CuPt2Si4 (R-3m, No. 166) by r²SCAN → nearest neighbours (Pt–Si) 2.41 Å, nearest neighbours (Pt–Cu) 2.50 Å, nearest neighbours (Cu–Si) 2.56 Å
antiferroelectric PbZrO3 (011) with a TiO2 (100) [P42/mnm] overlayer by r²SCAN+rVV10 → work of separation 1.00 J/m², shortest distance across 1.75 Å, interface dipole 0.905 eV
NiCu4Si2S7 (-111) surface (P1, No. 1), S-terminated, with Cu and S beneath by r²SCAN → work function 5.73 eV
AcFeIrO6 (P312) by r²SCAN+U → theoretical least direct gap 0.65 eV, theoretical band gap with spin-orbit coupling 0.49 eV
BeZn3Te4 (P-43m, No. 215), Te 3d core level, reference: NiTe2, in space group 164 by r²SCAN → binding energy from the valence band top 572.38 eV, binding energy shift -0.24 eV, initial state part of the shift -1.31 eV, screening part of the shift 1.07 eV
Zn17MnZr (R3m, No. 160) by r²SCAN → volume 14.8 Å³/atom
KGe2N3 (Cmc21, No. 36) by r²SCAN → electron density of states mass 0.26 m_e, effective density of conduction states at 300 K 3.3e+18 per cm³, distance to the next conduction band 1.73 eV, hole mass 1.5 m_e, hole density of states mass 2.6 m_e, effective density of valence states at 300 K 1e+20 per cm³
3R-MoS2, free holes by HSE06 + spin-orbit coupling → Seebeck coefficient at 900 K (doping 1e+18 per cm³) 590 μV/K, Seebeck coefficient at 900 K (doping 1e+19 per cm³) 394 μV/K, Seebeck coefficient at 900 K (doping 1e+20 per cm³) 205 μV/K, Seebeck coefficient at 900 K (doping 1e+21 per cm³) 78 μV/K